Computed values

1. potassium formate in Cmcm, no. 63: r2SCAN meta-GGA volume 13.7 Å³/atom